1. LiMgTcSi in P4/nmm: DFT (r2SCAN) V/N 14.4 Å³ per atom